the Co-Ni-Al compound Co₂Ni₃Al₃ [P4/mmm] was studied in PET-OMat-S (machine-learned potential), where its cell volume (8 atoms) equals 93.24 Å³. hafnium nitride (Hf₆N) [P3̄1m] was studied in r²SCAN, where its cell volume (Z = 1) equals 137.5 Å³. strontium magnesium bismuth iodide (SrMgBiI) [P3̄m1] was studied in r2SCAN+rVV10, where its unit-cell volume (Z = 2) equals 294.3 Å³. Ce2NiGa10 [I4/mmm] was studied in r²SCAN, where its conventional cell volume equals 484.4 Å³ and its number of atoms in the cell equals 26. Pb3W2N6 [I4/mmm] was studied in r²SCAN, where its cell volume V equals 340.3 Å³ and its number of formula units Z equals 2. Within GGA-PBEsol, the Ba-Cd-Sn compound BaCdSn₂ [Amm2] is found to have a unit-cell volume of 264.7 Å³ and a number of atoms in the cell of 8. USb2O6 [P-3m1] was studied in r2SCAN+rVV10, where its unit cell volume (9 atoms) equals 118.3 Å³. strontium bismuth manganese oxide (Sr₃Bi₂Mn₂O₉) [Imm2] was studied in r²SCAN, where its cell volume V equals 469.1 Å³ and its number of formula units Z equals 2. Within r2SCAN+U+rVV10, strontium titanium oxide (SrTiO₃) [R3̄] is found to have a unit cell volume (hexagonal axes, 30 atoms) of 394.2 Å³ and a volume per atom of 13.14 Å³. Within r2SCAN+rVV10, Li₂SbAsTe₄ [R3̄m] is found to have a cell volume (hexagonal axes, Z = 3) of 639.1 Å³. scandium zirconium oxide (ScZr₈O₉) [P6̄] was studied in r²SCAN, where its volume of the conventional unit cell equals 229.9 Å³, its number of atoms in the cell equals 18 and its volume per atom equals 12.77 Å³. hafnium tantalum oxide (HfTaO₄) [P4̄m2] was studied in SevenNet-0 (machine-learned potential), where its unit cell volume equals 66.34 Å³, its number of formula units Z equals 1 and its volume per atom equals 11.06 Å³. SiSeS [I2₁2₁2₁] was studied in r²SCAN, where its unit-cell volume (12 atoms) equals 293.2 Å³. Within SevenNet-0 (machine-learned potential), HfZrTi2O8 [Pm] is found to have a volume of the conventional unit cell (12 atoms) of 134.4 Å³. the Ta-W-Os compound Ta₂WOs₃ [P6₃/mmc] was studied in r²SCAN, where its unit cell volume (Z = 2) equals 193.4 Å³. Within GGA-PBEsol, sodium copper nickel selenide (NaCuNiSe₂) [Cm] is found to have a unit cell volume (10 atoms) of 183.3 Å³.